Simulation summary

At the PBEsol level, a (110)-oriented film of P1 Pt1 Ru1 (slab thickness of about 8 Å) shows a density of states within about 0.2 eV of the Fermi energy of 0.543 states/eV per atom.
According to PBEsol, MgTlO6Br (space group P312) has a density of states within about 0.2 eV of the Fermi energy of 0.500 states/eV per atom, a G$_{Hill}$ of 43.86 GPa, a Hill-averaged Young's modulus of 117.2 GPa, an elastic constant C$_{11}$ of 216.4 GPa, an elastic constant C$_{12}$ of 101.2 GPa and an elastic constant C$_{13}$ of 70.20 GPa.